Calculated properties

r2SCAN run on amorphous Fe61Co19B15W5 (remark: a learned potential made the glass) finished: vibrational entropy at 300 K = 3.25 k_B per atom, zero point energy EZP = 45.0 meV/atom
PBEsol+DMFT run on orthorhombic dicobalt boride (Co2B) (space group Pnma, #62) finished: γ = 18.291 mJ/(mol K²); vs observed: Co2B (I4/mcm): Sommerfeld coefficient = 13.401 mJ/(mol K²)
r²SCAN+rVV10 run on orthorhombic In10PtSe10 (space group Pbam, #55) finished: E above hull = 33 meV/atom, E_coh = 3.46 eV per atom, DOS(EF) = 0.03 per eV per atom, Sommerfeld constant without mass enhancement = 1.3 mJ/(mol K²), density = 6.35 g/cc, formation enthalpy with spin-orbit coupling = -0.618 eV per atom
r2SCAN run on orthorhombic IrTiHf (space group Imma, #74) finished: E above hull = 0.0 meV/atom, E_coh = 6.90 eV per atom, DOS(EF) = 0.67 per eV per atom, Sommerfeld constant without mass enhancement = 4.77 mJ/(mol K²), density = 13.5 g/cc, formation enthalpy with spin-orbit coupling = -0.851 eV per atom
r2SCAN run on tetragonal PdSb2O6 (space group P4_2/mnm, #136) finished: CV,m at 50 K = 20.7 J/(mol K), CV,m at 100 K = 65.7 J/(mol K), CV,m at 200 K = 131.4 J/(mol K), CV,m at 298 K = 168.3 J/(mol K), CV,m at 600 K = 207.0 J/(mol K), CV,m at 1000 K = 217.8 J/(mol K)
PBEsol+DMFT run on tetragonal VCdAg2Te4 (space group I-42m, #121), -1% [001] uniaxial strain finished: γ = 31.624 mJ/(mol K²)
r²SCAN+U run on rhombohedral MnCu3Li4O8 (space group R-3m, #166) finished: E above hull = 52 meV/atom, DOS(EF) = 0.26 per eV per atom, Sommerfeld constant without mass enhancement = 9.9 mJ/(mol K²), density = 4.83 g/cc
r2SCAN run on orthorhombic BaSiN2 (space group Cmce, #64) finished: CV,m at 50 K = 16.0 J/(mol K), CV,m at 100 K = 32.4 J/(mol K), CV,m at 200 K = 54.8 J/(mol K), CV,m at 298 K = 69.6 J/(mol K), CV,m at 600 K = 88.8 J/(mol K), CV,m at 1000 K = 95.6 J/(mol K)
r2SCAN run on hexagonal Sn3Ir2Sc3 (space group P-62m, #189) finished: E above hull = 17 meV/atom, E_coh = 5.32 eV per atom, DOS(EF) = 0.36 per eV per atom, Sommerfeld constant without mass enhancement = 6.80 mJ/(mol K²), density = 9.18 g/cc, formation enthalpy with spin-orbit coupling = -0.793 eV per atom
PBEsol+DMFT run on tetragonal Co4TiGe3 (space group I4/mmm, #139), -2.4% biaxial strain parallel to (001) finished: γ = 40.736 mJ/(mol K²)
r2SCAN run on tetragonal Al4CoCa2Ge2 (space group I4/mmm, #139) finished: E above hull = 0.0 meV/atom, E_coh = 4.00 eV per atom, DOS(EF) = 0.23 per eV per atom, Sommerfeld constant without mass enhancement = 4.95 mJ/(mol K²), density = 3.85 g/cc
r2SCAN run on monoclinic Al3Ta2Y4C3 (space group C2/c, #15) finished: E above hull = 70 meV/atom, E_coh = 6.04 eV per atom, DOS(EF) = 0.33 per eV per atom, Sommerfeld constant without mass enhancement = 9.4 mJ/(mol K²), density = 6.23 g/cc, formation enthalpy with spin-orbit coupling = -0.536 eV per atom
r2SCAN run on hexagonal Sn2RhSc6 (space group P-62m, #189) finished: E above hull = 32 meV/atom, E_coh = 4.68 eV per atom, DOS(EF) = 0.65 per eV per atom, Sommerfeld constant without mass enhancement = 13.77 mJ/(mol K²), density = 5.02 g/cc, formation enthalpy with spin-orbit coupling = -0.669 eV per atom
PBEsol+DMFT run on orthorhombic RuTa5 (space group Cmmm, #65) finished: γ = 11.202 mJ/(mol K²)
r2SCAN run on cubic FeMnZr2 (space group Fm-3m, #225) finished: E above hull = 126 meV/atom, E_coh = 4.83 eV per atom, DOS(EF) = 1.08 per eV per atom, Sommerfeld constant without mass enhancement = 10.24 mJ/(mol K²), density = 6.79 g/cc
r2SCAN run on tetragonal AlNi6Co (space group P4/mmm, #123) finished: E above hull = 14 meV/atom, E_coh = 4.73 eV per atom, DOS(EF) = 0.68 per eV per atom, Sommerfeld constant without mass enhancement = 12.80 mJ/(mol K²), density = 8.42 g/cc